Calculated properties

Formula, experimental value, Functional, Energy above hull [meV/atom], Cohesive energy [eV/atom], States at Fermi level [per eV per atom], Unenhanced Sommerfeld coefficient [mJ/(mol K²)], Density [g/cm³]
V₂LiO₄ spinel, "Sommerfeld coefficient 399 mJ/(mol K²) (spinel, approximate, low temperature)", r2SCAN, 12, 5.80, 0.15, 2.38, 4.15